Computed values

PET-OMAD-S (machine-learned potential) run on monoclinic Ge3C (C2/m) finished: unit cell volume (Z = 4) = 268.5 Å³